Crystal, Symmetry, Method, Remark, Result
ZnHg3MgTe5, R3m, PET-OMat-S (machine-learned potential), -, lowest optical phonon at the zone centre (negative if imaginary) 18.72 cm⁻¹
ICl, P21/c, HSE, it relaxed far from the starting structure, lattice constant a 13.195 Å; lattice constant b 4.998 Å; lattice constant c 11.829 Å; cell angle β 112.72 degrees
SrFeBP2O10H2, C2/c, r2SCAN+U, -, distance to the next valence band of its spin 0.00 eV
AlSc4N3, P63/mmc, r²SCAN, -, resistivity times mean free path along worst axis 186 ×10⁻¹⁶ Ω m²